First-principles data

formula; symmetry; method; elastic stiffness constant C11 [GPa]; elastic stiffness constant C12 [GPa]; elastic stiffness constant C13 [GPa]; elastic stiffness constant C33 [GPa]; elastic stiffness constant C44 [GPa]; elastic stiffness constant C66 [GPa]
Ca3AgGa2; P4/mmm; DFT-r2SCAN; 64.6; 29.2; 31.4; 61.9; 34.5; 38.1